Computed values

| crystal | symmetry | functional | result |
|---|---|---|---|
| Au1 Cu6 Ni2 | R-3m | DFT-r2SCAN | field gradient Vzz (Ni) 0.53 ×10²¹ V/m²; field gradient's asymmetry (Ni) 0.00; quadrupole coupling size (Ni) 2.07 MHz; highest NQR line (Ni) 1.04 MHz; field gradient Vzz (Cu) 1.76 ×10²¹ V/m²; field gradient's asymmetry (Cu) 0.16 |
| Ca1 Cu2 Ga2 Mg1 | P-3m1 | DFT-r2SCAN | field gradient Vzz (Ga) 6.44 ×10²¹ V/m²; field gradient's asymmetry (Ga) 0.00; quadrupole coupling size (Ga) 26.6 MHz; highest NQR line (Ga) 13.3 MHz |
| Au1 Ge1 Pd2 Sr1 | P4/nmm | DFT-r2SCAN | field gradient Vzz (Sr) -0.84 ×10²¹ V/m²; field gradient's asymmetry (Sr) 0.00; quadrupole coupling size (Sr) 6.19 MHz; highest NQR line (Sr) 1.03 MHz; field gradient Vzz (Pd) 2.65 ×10²¹ V/m² |
| Au1 La4 Pd1 | P4/mcc | DFT-r2SCAN | field gradient Vzz (Pd) -3.05 ×10²¹ V/m²; field gradient's asymmetry (Pd) 0.00 |
| Al2 Mg1 Sc3 | P4/mmm | DFT-r2SCAN | field gradient Vzz (Mg) 0.82 ×10²¹ V/m²; field gradient's asymmetry (Mg) 0.00; quadrupole coupling size (Mg) 3.94 MHz; highest NQR line (Mg) 1.18 MHz; field gradient Vzz (Al) -0.57 ×10²¹ V/m²; field gradient's asymmetry (Al) 0.00 |
| Fe5Pt6Ge | Immm | DFT-r2SCAN | field gradient Vzz (Ge) 1.42 ×10²¹ V/m²; field gradient's asymmetry (Ge) 0.55; quadrupole coupling size (Ge) 6.75 MHz; highest NQR line (Ge) 1.10 MHz |
| Bi1 Ca1 O5 V1 | Pbca | DFT-r2SCAN | field gradient Vzz (Ca) -1.21 ×10²¹ V/m²; field gradient's asymmetry (Ca) 0.26; quadrupole coupling size (Ca) 1.19 MHz; highest NQR line (Ca) 0.254 MHz; field gradient Vzz (Bi) -66.1 ×10²¹ V/m²; field gradient's asymmetry (Bi) 0.42 |
| La2Pt3Ga5 | Ibam | DFT-r2SCAN | field gradient Vzz (La) 2.22 ×10²¹ V/m²; quadrupole coupling size (La) 11.1 MHz; highest NQR line (La) 2.33 MHz |
| Cs3 Gd1 O6 Sb2 | P-3m1 | DFT-r2SCAN | field gradient Vzz (Gd) 2.44 ×10²¹ V/m²; field gradient's asymmetry (Gd) 0.00; quadrupole coupling size (Gd) 74.9 MHz; highest NQR line (Gd) 37.5 MHz; field gradient Vzz (Sb) -29.0 ×10²¹ V/m²; field gradient's asymmetry (Sb) 0.00 |
| LiMn3Cl8 | C2/m | r2SCAN+U+rVV10 | field gradient Vzz (Li) -0.03 ×10²¹ V/m² |
| Al2 As1 Ni8 | Immm | DFT-r2SCAN | field gradient Vzz (Al) -0.68 ×10²¹ V/m²; field gradient's asymmetry (Al) 0.03; quadrupole coupling size (Al) 2.40 MHz; highest NQR line (Al) 0.719 MHz; field gradient Vzz (As) 10.2 ×10²¹ V/m²; field gradient's asymmetry (As) 0.04 |
| Ba1 Rh2 Sb1 Sn1 | P4/nmm | DFT-r2SCAN | field gradient Vzz (Ba) 2.63 ×10²¹ V/m²; field gradient's asymmetry (Ba) 0.00; quadrupole coupling size (Ba) 15.0 MHz; highest NQR line (Ba) 7.50 MHz; field gradient Vzz (Sn) -11.0 ×10²¹ V/m²; field gradient's asymmetry (Sn) 0.00 |
| phenakite-type lithium selenate | - | DFT-r2SCAN | field gradient Vzz (Se) -1.20 ×10²¹ V/m²; field gradient's asymmetry (Se) 0.46 |
| MgIn3Bi2 | I41/amd | r2SCAN+rVV10 | field gradient Vzz (Mg) -0.18 ×10²¹ V/m²; field gradient's asymmetry (Mg) 0.00; quadrupole coupling size (Mg) 0.850 MHz; highest NQR line (Mg) 0.255 MHz; field gradient Vzz (Bi) 23.8 ×10²¹ V/m²; field gradient's asymmetry (Bi) 0.86 |
| CaPt2Al2 | I4/mmm | DFT-r2SCAN | field gradient Vzz (Ca) 2.72 ×10²¹ V/m²; field gradient's asymmetry (Ca) 0.00; quadrupole coupling size (Ca) 2.69 MHz; highest NQR line (Ca) 0.576 MHz; field gradient Vzz (Al) -0.10 ×10²¹ V/m²; field gradient's asymmetry (Al) 0.00 |
| Ge2 N1 Sc2 V2 | I4/mmm | DFT-r2SCAN | field gradient Vzz (Sc) -3.29 ×10²¹ V/m²; field gradient's asymmetry (Sc) 0.19; quadrupole coupling size (Sc) 17.5 MHz; highest NQR line (Sc) 3.73 MHz; field gradient Vzz (V) -8.82 ×10²¹ V/m²; field gradient's asymmetry (V) 0.14 |
| Ag4 Bi1 F10 | I4/m | DFT-r2SCAN | field gradient Vzz (Ag) -16.5 ×10²¹ V/m²; field gradient's asymmetry (Ag) 0.26; field gradient Vzz (Bi) -1.93 ×10²¹ V/m²; field gradient's asymmetry (Bi) 0.00; quadrupole coupling size (Bi) 19.7 MHz; highest NQR line (Bi) 3.28 MHz |
| Au1 N2 Ti4 Zn1 | P-6m2 | DFT-r2SCAN | field gradient Vzz (Zn) -10.2 ×10²¹ V/m²; field gradient's asymmetry (Zn) 0.00; quadrupole coupling size (Zn) 30.0 MHz; highest NQR line (Zn) 8.99 MHz; field gradient Vzz (N) -0.17 ×10²¹ V/m²; field gradient's asymmetry (N) 0.00 |
| RbAg2AuSe2 | Pnnm | r2SCAN+rVV10 | field gradient Vzz (Se) -24.3 ×10²¹ V/m²; field gradient's asymmetry (Se) 0.90 |
| TiTa2Be9 | R-3m | DFT-r2SCAN | field gradient Vzz (Ti) -2.57 ×10²¹ V/m²; field gradient's asymmetry (Ti) 0.05; quadrupole coupling size (Ti) 15.3 MHz; highest NQR line (Ti) 3.29 MHz; field gradient Vzz (Ta) 15.6 ×10²¹ V/m²; field gradient's asymmetry (Ta) 0.01 |
| In2Bi | Cmcm | r2SCAN+rVV10 | field gradient Vzz (Bi) -22.7 ×10²¹ V/m²; field gradient's asymmetry (Bi) 0.10; quadrupole coupling size (Bi) 232 MHz; highest NQR line (Bi) 38.6 MHz |
| Mg2 S8 Ti3 Y1 | R-3m | DFT-r2SCAN | field gradient Vzz (Ti) 5.05 ×10²¹ V/m²; field gradient's asymmetry (Ti) 0.39; quadrupole coupling size (Ti) 30.2 MHz; highest NQR line (Ti) 6.36 MHz |
| Mo1 Rh1 V2 | P4/mmm | DFT-r2SCAN | field gradient Vzz (V) 1.57 ×10²¹ V/m²; field gradient's asymmetry (V) 0.64; quadrupole coupling size (V) 1.98 MHz; highest NQR line (V) 0.406 MHz; field gradient Vzz (Mo) -7.94 ×10²¹ V/m²; field gradient's asymmetry (Mo) 0.00 |
| Cl4 I1 Tl1 | Fddd | r2SCAN+rVV10 | field gradient Vzz (Cl) 22.4 ×10²¹ V/m²; field gradient's asymmetry (Cl) 0.17; quadrupole coupling size (Cl) 44.2 MHz; highest NQR line (Cl) 22.2 MHz |
| La6AsP2Te3 | C2/m | r2SCAN+rVV10 | field gradient Vzz (As) 1.20 ×10²¹ V/m²; field gradient's asymmetry (As) 0.18; quadrupole coupling size (As) 9.05 MHz; highest NQR line (As) 4.55 MHz; field gradient Vzz (P) 0.39 ×10²¹ V/m²; field gradient's asymmetry (P) 0.34 |
| Ba3 Ga1 Zn2 | C2/c | DFT-r2SCAN | field gradient Vzz (Zn) -6.36 ×10²¹ V/m²; field gradient's asymmetry (Zn) 0.26; quadrupole coupling size (Zn) 18.8 MHz; highest NQR line (Zn) 5.55 MHz; field gradient Vzz (Ga) -5.86 ×10²¹ V/m²; field gradient's asymmetry (Ga) 0.80 |
| Au2 Ge2 Nd1 | I4/mmm | DFT-r2SCAN | field gradient Vzz (Ge) 3.65 ×10²¹ V/m²; field gradient's asymmetry (Ge) 0.00; quadrupole coupling size (Ge) 17.3 MHz; highest NQR line (Ge) 2.88 MHz |
| Ti5TaSn2 | I4/mmm | DFT-r2SCAN | field gradient Vzz (Ta) 22.6 ×10²¹ V/m²; field gradient's asymmetry (Ta) 0.00; quadrupole coupling size (Ta) 1730 MHz; highest NQR line (Ta) 371 MHz; field gradient Vzz (Sn) -8.27 ×10²¹ V/m²; field gradient's asymmetry (Sn) 0.00 |
| ordered Sr0.5Ca0.5Zn2 | Imm2 | DFT-r2SCAN | field gradient Vzz (Sr) 3.07 ×10²¹ V/m²; field gradient's asymmetry (Sr) 0.07; quadrupole coupling size (Sr) 22.6 MHz; highest NQR line (Sr) 3.77 MHz; field gradient Vzz (Ca) 0.85 ×10²¹ V/m²; field gradient's asymmetry (Ca) 0.21 |
| In1 Pd1 Y1 | Pnma | DFT-r2SCAN | field gradient Vzz (Y) 3.71 ×10²¹ V/m²; field gradient's asymmetry (Y) 0.01; field gradient Vzz (Pd) 12.3 ×10²¹ V/m²; field gradient's asymmetry (Pd) 0.31; quadrupole coupling size (Pd) 197 MHz; highest NQR line (Pd) 57.9 MHz |
| Cu6 Sn1 Zn6 | Immm | DFT-r2SCAN | field gradient Vzz (Sn) 2.66 ×10²¹ V/m²; field gradient's asymmetry (Sn) 0.27 |
| C6H16FeN2O6P2 | P-1 | r2SCAN+rVV10 | field gradient Vzz (Fe) -3.26 ×10²¹ V/m²; field gradient's asymmetry (Fe) 0.60 |